We ran DFT (LDA) on AsPI6 (R3) and found that its cell volume V (hexagonal axes, Z = 3) is 797.7 Å³ and its volume per atom is 33.24 Å³.
When triclinic C₁₀H₆Cl₂N₄ (P1̄) is calculated with HSE06+D3, the cell volume V is 522.6 Å³ and the number of atoms in the cell is 44.
We ran DFT (r2SCAN) on hexagonal Al₆Sc₂Zr (P6/mmm) and found that its cell volume V is 163.0 Å³, its number of atoms in the cell is 9 and its volume per atom is 18.11 Å³.
We ran SevenNet-l3i5 (machine-learned potential) on LiCuBr2 (P4/mmm) and found that its cell volume V is 79.65 Å³ and its number of formula units Z is 1.
We ran r2SCAN+rVV10 on monoclinic Ca₆OZn₂ (P2₁/c) and found that its cell volume V is 485.5 Å³ and its number of formula units Z is 2.
We ran vdW-DF-C09 on rhombohedral In₂Li₃ (R3̄m) and found that its cell volume V (hexagonal axes) is 282.6 Å³, its number of atoms in the cell is 15 and its volume per atom is 18.84 Å³.
When tetragonal CoRh₄Ti₅ (P4/mmm) is calculated with PET-OMat-S (machine-learned potential), the cell volume V is 146.2 Å³ and the number of atoms in the cell is 10.
When rhombohedral BaO₆SSe (R3) is calculated with HSE06+D3(BJ), the cell volume V (hexagonal axes) is 581.4 Å³, the number of atoms in the cell is 27 and the volume per atom is 21.53 Å³.